Formula & Space group & Theory & Result \\
\hline
Li4Pb7 & Immm & DFT-PBE & unit cell volume 579.0 Å³; number of formula units Z 2; volume per atom 26.32 Å³ \\
AuCNS & #58 & DFT-HSE06 & unit cell volume (16 atoms) 350.4 Å³; volume per atom 21.90 Å³ \\
TaW3 & #65 & LAK & unit cell volume (8 atoms) 133.7 Å³ \\
Ti3AlB & #221 & PET-OMat-S (machine-learned potential) & unit cell volume (5 atoms) 77.80 Å³ \\
NaGaTe2 & #140 & HSEsol & unit cell volume 445.1 Å³; number of atoms in the cell 16 \\
cotunnite (PbCl2) & #62 & r2SCAN+D4 & unit cell volume (Z = 4) 315.6 Å³; volume per atom 26.30 Å³ \\
WPtCd & #129 & DFT-PBEsol & unit cell volume 99.39 Å³; number of atoms in the cell 6 \\
SnTeI6 & #12 & r2SCAN+rVV10 & unit cell volume 642.4 Å³; number of formula units Z 2 \\
Ga4PN3 & #215 & DFT-PBEsol & unit cell volume 106.6 Å³; number of atoms in the cell 8; volume per atom 13.33 Å³ \\
CaCl2 & #60 & DFT-r2SCAN & unit cell volume (Z = 4) 333.5 Å³; volume per atom 27.79 Å³ \\
Cr8Ni & #12 & DFT-PBEsol & unit cell volume 200.0 Å³; number of formula units Z 2 \\
chalcopyrite CuInS2 & - & AM05 & unit cell volume (16 atoms) 340.0 Å³ \\
K2MgBr4 & I4/mmm & r2SCAN+rVV10 & unit cell volume (Z = 2) 444.6 Å³; volume per atom 31.76 Å³ \\
Sc4CON2 & P4/mmm & DFT-r2SCAN & unit cell volume (Z = 1) 93.20 Å³; volume per atom 11.65 Å³ \\
Sr2NpPd6 & #164 & DFT-PBE & unit cell volume 363.6 Å³; number of atoms in the cell 18; volume per atom 20.20 Å³ \\
MgCo22C6 & #225 & DFT-PBE & unit cell volume 1104 Å³; number of formula units Z 4 \\
Cd4Ga3Al5S16 & #82 & r2SCANh & unit cell volume (56 atoms) 1273 Å³ \\
Pd6Ag5Bi & #65 & DFT-PBEsol & unit cell volume 387.1 Å³; number of atoms in the cell 24 \\
InF3 & #221 & DFT-r2SCAN & unit cell volume 70.76 Å³; number of atoms in the cell 4 \\
Hf3TaFe8 & #156 & DFT-PBE & unit cell volume 166.2 Å³; number of formula units Z 1 \\
SrMo2As2 & I4/mmm & DFT-r2SCAN & unit cell volume (Z = 2) 211.0 Å³; volume per atom 21.10 Å³ \\
Cs3Rb2Ca2As3 & Imm2 & DFT-PBE & unit cell volume (20 atoms) 786.0 Å³ \\
Mg3Rh & #12 & DFT-r2SCAN & unit cell volume (24 atoms) 429.6 Å³ \\
InSb & P63/mmc & DFT-r2SCAN & unit cell volume (4 atoms) 114.5 Å³ \\